| Compound | Symmetry | Case | Theory | Remark | Result |
|---|---|---|---|---|---|
| PbTl2Br4 | #55 | - | r²SCAN shifted to the HSE06 gap + SOC | - | n(0) 2.23; electronic contribution to the dielectric constant 4.99; refractive index at 589 nm 2.38; long-wavelength refractive-index anisotropy 0.068; double refraction for 589 nm light 0.087; constringence 10 |
| C16H13BrO2S | #2 | - | r²SCAN+rVV10 | - | minimum C–H interatomic distance 1.08 angstrom; minimum C–O interatomic distance 1.37 angstrom; nearest-neighbour spacing d(C–C) 1.38 angstrom; minimum O–S interatomic distance 1.50 angstrom; minimum C–Br interatomic distance 1.91 angstrom |
| a-NbO1.52N0.65 on a 4H-SiC substrate | - | - | r²SCAN with hybrid band edges | a learned potential made the glass; this method failed a lab check: barrier for electrons | ΔEc (NbO1.52N0.65 relative to 4H-SiC) -0.576 eV |
| SnAl2Sc | #139 | - | r²SCAN | - | Re εr at 633 nm wavelength 8.1; imaginary part of the dielectric constant at a wavelength of 633 nm 42 |
| Sc2Yb2O | #123 | at 8 GPa | HSE | 4f levels left out | computed energy gap 0.00 eV |
| tetragonal MgF2 (100)/tetragonal TeO2 (101) heterojunction | - | - | r²SCAN+rVV10 with HSE06 band edges | - | ΔEv (MgF2 relative to TeO2) -3.93 eV; ΔEc (MgF2 relative to TeO2) 1.58 eV |
| SrY3Ir | P21/m | - | r²SCAN | - | worst-axis resistivity scaling figure of merit ρ0 × λ 52.0 ×10⁻¹⁶ Ω m²; spin polarization of the current -15 % |
| Mg2VO5B | #55 | - | r²SCAN+U | - | magnetic moment per atom 0.00 μB/atom |
| ZnSe2O5 | Pbcn | interstitial Zn | r²SCAN with HSE06 band edges | further charges may be stable | (0/+2) transition level above the valence band 2.13 eV; (0/+2) transition level below the conduction band 2.28 eV |
| Ni3Zr2 | #43 | - | r²SCAN | - | nearest-neighbour spacing d(Ni–Ni) 2.40 angstrom; minimum Zr–Ni interatomic distance 2.55 angstrom |
| KCuZrSe3 | Cmcm | holes | HSE06 + SOC | - | (S²σ/τ)_max at T = 300 K 6.4 ×10¹⁰ W/(m K² s); (S²σ/τ)_max at T = 600 K 14 ×10¹⁰ W/(m K² s); (S²σ/τ)_max at T = 900 K 22 ×10¹⁰ W/(m K² s) |
| Cs2RbInI4 | P2/m | Mg substituting for In, 1 in 4 | HSE | - | ΔE_sub 0.70 eV |